Formula; Space group; Case; Functional; Remark; Result; measured
amorphous germanium-arsenic-selenium (25 at.% Ge, 22 at.% As and 53 at.% Se); -; -; r²SCAN+rVV10; a learned potential made the glass; "mass per unit volume 4.403 g/cm3; Young's modulus (Y) 18.938 GPa; average CN 2.723; mean bond distance 2.415 angstrom; formation energy per atom (E_form) -0.119 eV per atom"; -
full-Heusler AlCo2Mn; -; -; r2SCAN; -; "crystal density 7.31 g/cm3; formation energy with respect to competing phases 8 meV/atom; cohesive energy E_c 4.42 eV per atom; Fermi-level density of states 0.41 per eV per atom"; -
tetragonal Cu6La2P5; I4/mmm; -; r2SCAN; -; "crystal density 6.39 g/cm3; formation energy with respect to competing phases 10 meV/atom; cohesive energy E_c 4.37 eV per atom; Fermi-level density of states 0.36 per eV per atom"; -
tetragonal GeHf3O8; I-42m; -; r2SCAN; -; "crystal density 9.43 g/cm3; cohesive energy E_c 7.11 eV per atom"; -
amorphous Hf17.7Zr8.3La6.3Y2.4O65.2; -; -; r²SCAN+rVV10; a learned potential made the glass; "mass per unit volume 7.656 g/cm3; Young's modulus (Y) 131.717 GPa; average cation coordination number 6.603; mean bond distance 2.208 angstrom; formation energy per atom (E_form) -3.744 eV per atom"; -
LaPdO2; P4/mmm; -; r2SCAN; -; "crystal density 8.03 g/cm3; formation energy with respect to competing phases 344 meV/atom; cohesive energy E_c 5.59 eV per atom; Fermi-level density of states 0.27 per eV per atom"; -
trigonal AlCo8Zr3; P3m1; -; r2SCAN; -; crystal density 7.89 g/cm3; -
monoclinic Nb7Ta2; C2/m; under 2 GPa; r2SCAN; -; "crystal density 10.47 g/cm3; average distance from each atom to its closest neighbor 2.820 angstrom; shortest bond length from Nb to its first coordination sphere 2.807 angstrom; longest Nb–neighbour distance in the first coordination sphere 3.344 angstrom; relative volume change -1.080 %"; -
monoclinic CoFeN4Sr4; P2_1/m; -; r2SCAN; -; "crystal density 4.55 g/cm3; formation energy with respect to competing phases 18 meV/atom; cohesive energy E_c 4.30 eV per atom; Fermi-level density of states 0.07 per eV per atom"; -
orthorhombic ordered Ba0.5Sr0.5CuSi2; Amm2; 1/1 superlattice; r2SCAN; -; "crystal density 4.760 g/cm3; average distance from each atom to its closest neighbor 2.621 angstrom; length of lattice vector a 4.096 angstrom; b-axis length 4.447 angstrom; lattice constant c 17.79 angstrom; mean bond length at the Ba site for 15-fold coordination 3.369 angstrom"; -
hexagonal potassium fluorogermanate; P6_3mc; -; r²SCAN+rVV10; -; "crystal density 3.50 g/cm3; formation energy with respect to competing phases 6 meV/atom; cohesive energy E_c 4.29 eV per atom"; K2GeF6 (hexagonal): density 3.32 g/cm³
amorphous La-doped SiO2 (9 cation % La); -; -; r²SCAN+rVV10; a learned potential made the glass; "mass per unit volume 2.672 g/cm3; Young's modulus (Y) 69.020 GPa; average cation coordination number 4.153; mean bond distance 1.725 angstrom; formation energy per atom (E_form) -3.024 eV per atom"; -
ZnMg5Se4Te2; P3m1; -; PBEsol; -; "crystal density 3.787 g/cm3; average distance from each atom to its closest neighbor 2.587 angstrom; length of lattice vector a 4.274 angstrom; lattice constant c 21.01 angstrom; average nearest-neighbor distance at the 4-coordinate Zn site 2.577 angstrom"; -
orthorhombic CoCsPrS3; Cmcm; -; r²SCAN+rVV10; -; "crystal density 4.19 g/cm3; formation energy with respect to competing phases 32 meV/atom"; -
Co3Ru; P63/mmc; -; r2SCAN; -; crystal density 9.92 g/cm3; -
orthorhombic C2H2K2N8O5; Pnna; -; r²SCAN+rVV10; -; crystal density 2.19 g/cm3; -
amorphous Sb28Se52S20; -; -; r²SCAN+rVV10; a learned potential made the glass; volumetric mass density 4.66 g/cm3; -
tetragonal Cu3Hf2Li3; P4/mmm; -; r2SCAN; -; "crystal density 7.06 g/cm3; formation energy with respect to competing phases 98 meV/atom; cohesive energy E_c 3.66 eV per atom; Fermi-level density of states 0.58 per eV per atom"; -
ScAsO4; I41/a; -; r2SCAN; -; "crystal density 4.93 g/cm3; formation energy with respect to competing phases 10 meV/atom; cohesive energy E_c 5.51 eV per atom"; -
orthorhombic AsNbRh; Pnma; -; r2SCAN; -; "crystal density 9.728 g/cm3; average distance from each atom to its closest neighbor 2.496 angstrom; length of lattice vector a 6.456 angstrom; b-axis length 3.888 angstrom; lattice constant c 7.364 angstrom; mean bond length at the As site for 9-fold coordination 2.618 angstrom"; -
tetragonal CdCu2I4; P-42m; -; HSE06; -; "crystal density 5.159 g/cm3; average distance from each atom to its closest neighbor 2.676 angstrom; length of lattice vector a 6.197 angstrom; lattice constant c 6.261 angstrom; average nearest-neighbor distance at the 4-coordinate Cu site 2.652 angstrom"; -
tetragonal As3RbZn4; P4/mmm; -; r2SCAN; -; "crystal density 5.29 g/cm3; formation energy with respect to competing phases -23 meV/atom; cohesive energy E_c 2.30 eV per atom"; -
amorphous Al46Si32Sr22 oxide; -; -; a learned potential; -; "density (d) 3.037 g/cm3; atomic density (N) 71.212 atoms/nm³; average cation coordination number 4.740"; -
hexagonal AuNaTe; P6_3/mmc; -; r²SCAN+rVV10; -; "crystal density 7.49 g/cm3; formation energy with respect to competing phases 15 meV/atom; cohesive energy E_c 3.04 eV per atom; Fermi-level density of states 0.03 per eV per atom"; -